DFT results

r²SCAN, with independent particles predicts that La3Pt8Ga3 in C2/m, No. 12 (gap: HSE06, wavelength: 193, period: 40, width: 12, height: 150) has an optical constant n of the film at a wavelength of 193 nm of 1.56 and an extinction coefficient k of the film at 193 nm of 1.82.